{"compound": "monoclinic AuTe₂Cl", "space_group": "#8", "system": "(010) facet, 6.0 Å thin film", "method": "PBEsol", "calculated energy band gap [eV]": 0.00}
{"compound": "orthorhombic ZnFeO(AsO₄)", "space_group": "#19", "method": "r²SCAN+U", "calculated energy band gap [eV]": 2.52}